Q: What does r²SCAN give for SrCu2GaAl in Imm2, orthorhombic?
A: The energy above hull is 123 meV/atom, the cohesive energy is 3.45 eV/atom, the states at Fermi level is 0.42 per eV per atom, the unenhanced Sommerfeld coefficient is 4.95 mJ/(mol K²) and the density is 5.42 g/cm³.

Q: What does r²SCAN give for Pd9Pt2Bi in P4/mmm, tetragonal?
A: The energy above hull is 26 meV/atom, the cohesive energy is 4.30 eV/atom, the states at Fermi level is 1.00 per eV per atom, the unenhanced Sommerfeld coefficient is 28.4 mJ/(mol K²), the density is 13.72 g/cm³ and the formation energy with spin-orbit coupling is -0.073 eV/atom.